Calculated properties

With DFT-r2SCAN, we obtain for LaRh₆In₄ (P6̄m2, no. 187) a conventional cell volume (11 atoms) of 204.7 Å³. Calculations on WO₃ (P4/nmm, no. 129) with r2SCAN0 yield a conventional cell volume (8 atoms) of 109.4 Å³. With DFT-PBEsol, we obtain for In₄AlSbAs₄ (Cm, no. 8) a unit cell volume (20 atoms) of 566.7 Å³ and a volume per atom of 28.34 Å³. Calculations on B2 LuMg (Pm-3m) with DFT-r2SCAN yield a unit cell volume (Z = 1) of 51.38 Å³.